Simulation summary

crystal  symmetry  method  remark  result
Ge11 Sr20  Amm2, No. 38  r²SCAN  -  unit cell volume (62 atoms) 2097 Å³
N32 Nb31 Sr1  Pm$\bar{3}$m, No. 221  r²SCAN  -  unit cell volume 695.7 Å³; number of atoms in the cell 64; volume per atom 10.87 Å³
Ce4 Os3  C2/m, No. 12  r²SCAN  -  unit cell volume 619.4 Å³; number of atoms in the cell 28
Ag1 In4  I4/m, No. 87  PET-OMAD-S (machine-learned potential)  -  unit cell volume 232.6 Å³; number of atoms in the cell 10
Fe1 Ni2 Pt3  P$\bar{1}$, No. 2  PBEsol  -  cell volume (12 atoms) 157.7 Å³; volume per atom 13.14 Å³
Be1 Cu2 Sn1 Te4  I$\bar{4}$2m, No. 121  r²SCAN  -  volume of the unit cell (16 atoms) 432.8 Å³
cesium hexafluorobromate  R$\bar{3}$m, No. 166  HSE06  -  unit cell volume (hexagonal axes, 24 atoms) 467.0 Å³
Hg1 Pb4 S1 Te4  R3m, No. 160  PET-OMAD-S (machine-learned potential)  -  unit-cell volume (hexagonal axes) 915.3 Å³; number of atoms in the cell 30
Cd1 Mg2 Te5 Zn2  R3m, No. 160  MS0  -  cell volume V (hexagonal axes) 955.2 Å³; number of formula units Z 3
La2 Ni2 P1 Si1  P$\bar{6}$m2, No. 187  r²SCAN  -  unit cell volume 119.2 Å³; number of atoms in the cell 6; volume per atom 19.87 Å³
monoclinic double perovskite Pb$_2$CoTeO$_6$  P2$_1$/c, No. 14  r²SCAN+U  -  unit-cell volume (Z = 2) 258.6 Å³
Ba1 Li2 O4 Zr1  I$\bar{4}$2m, No. 121  HSE06  -  unit cell volume 225.3 Å³; number of formula units Z 2
monoclinic TlGaSe2  C2/c  r²SCAN0  -  conventional cell volume 1826 Å³; number of formula units Z 16
Hf1 Ru1 Sc4  P4/mmm, No. 123  r²SCAN+rVV10  -  unit-cell volume 130.1 Å³; number of atoms in the cell 6
SrHfS3  Cmcm  r²SCAN+rVV10  -  conventional cell volume (20 atoms) 447.4 Å³
B4 Ga3 N4 P3  R3m, No. 160  r²SCAN+rVV10  -  unit cell volume (hexagonal axes) 473.3 Å³; number of atoms in the cell 42; volume per atom 11.27 Å³
Ag1 Li5  P$\bar{6}$2m, No. 189  r²SCAN  -  cell volume V (6 atoms) 106.9 Å³
Co3 Ir1 Ta2  R$\bar{3}$m, No. 166  MS-B86bl  doubtful  volume of the conventional unit cell (hexagonal axes) 241.6 Å³; number of atoms in the cell 18
LuCo2Ge2  I4/mmm  BLYP  -  volume of the conventional unit cell (10 atoms) 160.9 Å³; volume per atom 16.09 Å³
Ca1 Cu1 Sb1  P6$_3$/mmc, No. 194  HSE06  -  cell volume V (Z = 2) 141.9 Å³
tin diselenide  I$\bar{4}$2d, No. 122  r²SCAN+rVV10  -  volume of the unit cell 365.6 Å³; number of formula units Z 4
Ti3W5  Im-3m  vdW-DF2  -  unit cell volume 270.6 Å³; number of atoms in the cell 16
NaScAg2P2  P-62m  PET-MAD-S 1.6 (machine-learned potential)  -  cell volume V 329.4 Å³; number of atoms in the cell 18
Pb2SnTiO6  R3m  r²SCAN  -  unit cell volume (hexagonal axes) 392.8 Å³; number of atoms in the cell 30